Within rev-vdW-DF2, HfSnTe4 in P-3m1 is found to have an average DOS within approximately ±0.4 eV of the Fermi level of 0.413 states/eV per atom.
Within BEEF-vdW, an Y dopant on a Ca site (Y$_{Ca}$) in CaMgSn$_6$ in P4/mmm, no. 123 (1 out of 4) is found to have an average DOS within approximately ±0.4 eV of the Fermi level of 0.483 states/eV per atom.
Within r2SCAN+SOC, Ti4Ru5Si in P4/mmm is found to have an average DOS within approximately ±0.4 eV of the Fermi level of 0.212 states/eV per atom.
A neutral Ir-on-Mg antisite in Mg3Y3IrCuZn in P3 (27-atom cell) was studied in MS-B86bl, where its average DOS within approximately ±0.4 eV of the Fermi level equals 0.722 states/eV per atom.
Within r2SCAN+rVV10, Ge$_2$TeSe$_6$ in C2/m, no. 12 is found to have an average DOS within approximately ±0.4 eV of the Fermi level of 0.169 states/eV per atom.
Within DFT-HSE06, Sc$_2$HfP$_2$ in P4/mbm, no. 127 is found to have an average DOS within approximately ±0.4 eV of the Fermi level of 0.539 states/eV per atom.
Within MVS, Zn$_4$TeSeCl$_4$ in C2/m, no. 12 is found to have an average DOS within approximately ±0.4 eV of the Fermi level of 0.052 states/eV per atom.
Within DFT-r2SCAN, a Hf dopant on a Sc site (Hf$_{Sc}$) in MgSc$_2$Al$_9$ in P4/mmm, no. 123 (1 out of 8) is found to have an average DOS within approximately ±0.4 eV of the Fermi level of 0.359 states/eV per atom.
A B dopant on a C site (B$_{C}$) in Ti$_3$ZnCN in P$\bar{3}$m1, no. 164 (1 out of 8) was studied in HSEsol, where its average DOS within approximately ±0.4 eV of the Fermi level equals 0.304 states/eV per atom.
Within DFT-r2SCAN, a C dopant on a N site (C$_{N}$) (next to 4 Hf and 2 W) in HfW$_3$N$_2$ in P4mm, no. 99 (1 out of 8) is found to have an average DOS within approximately ±0.4 eV of the Fermi level of 0.316 states/eV per atom.
Nb$_5$W in C2/m, no. 12 was studied in optPBE-vdW, where its average DOS within approximately ±0.4 eV of the Fermi level equals 1.248 states/eV per atom.
Sc$_2$Zn$_3$Si in Fmmm, no. 69 was studied in SG4, where its average DOS within approximately ±0.4 eV of the Fermi level equals 0.551 states/eV per atom.